Calculated properties

When wurtzite CdS in P63mc is calculated with PBEsol, the conventional cell volume is 98.46 Å³, the number of atoms in the cell is 4 and the volume per atom is 24.62 Å³.
When MgMo4B4 in Pmmn is calculated with r²SCAN+rVV10, the volume of the unit cell is 202.9 Å³ and the number of atoms in the cell is 18.
When ordered Sc0.5Al0.5N in Cm is calculated with MACE-MPA-0 (machine-learned potential), the unit cell volume (24 atoms) is 244.7 Å³ and the volume per atom is 10.19 Å³.
We ran r2SCAN on NaPrTc2O6 in R32 and found that its unit cell volume (hexagonal axes, Z = 3) is 355.2 Å³.
When Ta5NbC6 in P-6 is calculated with BLYP, the unit-cell volume (12 atoms) is 154.2 Å³.
We ran PBEsol on Hf3O in R32 (remark: doubtful) and found that its unit cell volume (hexagonal axes) is 798.9 Å³, its number of atoms in the cell is 48 and its volume per atom is 16.64 Å³.
When ordered W0.75Mo0.25 in Cm is calculated with r2SCAN, the volume of the conventional unit cell is 507.2 Å³ and the number of atoms in the cell is 32.
We ran vdW-DF-cx on NbS3 in P2_1/m and found that its unit cell volume is 141.8 Å³, its number of atoms in the cell is 8 and its volume per atom is 17.72 Å³.
When hexagonal P4O10 is calculated with SCAN, the unit cell volume (hexagonal axes, Z = 6) is 1278 Å³ and the volume per atom is 15.22 Å³.
When Sn5SSe3Te in R3m is calculated with HISS, the unit cell volume (hexagonal axes, 30 atoms) is 850.7 Å³.
We ran r²SCAN+rVV10 on YAlCrS4 in I-4 and found that its unit cell volume (14 atoms) is 289.9 Å³.
When Ba6IrPtBi in P312 is calculated with r²SCAN+rVV10, the conventional cell volume is 448.2 Å³ and the number of formula units Z is 1.
When BaCuSnGe2 in I4mm is calculated with HSE06, the unit-cell volume (10 atoms) is 233.9 Å³.
We ran r2SCAN on SrNi2Ga2 in P4/nmm and found that its cell volume V is 176.1 Å³ and its number of formula units Z is 2.
When Ca3AlN3 in Cmcm is calculated with r2SCAN, the conventional cell volume is 439.9 Å³ and the number of atoms in the cell is 28.
We ran PBEsol on Y2AlN3 in C2/m and found that its volume of the conventional unit cell is 301.0 Å³, its number of atoms in the cell is 24 and its volume per atom is 12.54 Å³.